DFT results

TaMoAsSb [Imm2] by optPBE-vdW → volume of the conventional unit cell (8 atoms) 154.0 Å³
Pb3ZrHf2O9 [P4/mmm] by SevenNet-l3i5 (machine-learned potential) → unit cell volume (15 atoms) 218.1 Å³, volume per atom 14.54 Å³
ScAl3Se4Te2 [C2] by HSE → volume of the unit cell 493.3 Å³, number of formula units Z 2, volume per atom 24.67 Å³
cubic silicon diarsenide by PET-OMAD-S (machine-learned potential) → cell volume V 219.2 Å³, number of atoms in the cell 12